## SrCa2Mg3 (No. 123)
r²SCAN results
resistivity–mean free path product along the worst axis: 13.7 ×10⁻¹⁶ Ω m²

## BaMnSn (No. 129)
r2SCAN+rVV10 results
largest single-site spin moment (m_max): 4.393 μB

## Na3Hg2IrO6 (C2/m)
r²SCAN results
average QTAIM atomic volume of Na: 8.2 Å^3
average QTAIM atomic volume of Hg: 19.6 Å^3
average QTAIM atomic volume of Ir: 11.2 Å^3
average QTAIM atomic volume of O: 13.5 Å^3

## C8H18Cl2N2PtS2 (No. 2)
r2SCAN+rVV10 results
nearest-neighbour bond length d(N–H): 1.02 Å
nearest-neighbour bond length d(H–C): 1.09 Å
nearest-neighbour bond length d(N–C): 1.29 Å
nearest-neighbour bond length d(C–S): 1.73 Å
nearest-neighbour bond length d(N–Pt): 2.00 Å
nearest-neighbour bond length d(Pt–Cl): 2.32 Å